Y<sub>2</sub>RaO<sub>2</sub> [I4/mmm] by r2SCAN+rVV10 => unit cell volume (10 atoms) 293.1 Å³, volume per atom 29.31 Å³